## O16 P4 V3 (space group C2/c)
r²SCAN+U+rVV10 results
minimum P–O interatomic distance: 1.45 angstrom
minimum V–O interatomic distance: 1.74 angstrom